Q: What does DFT-PBEsol give for RhAg2F8 (C2/m, #12)?
A: The volume of the unit cell is 313.1 Å³ and the number of formula units Z is 2.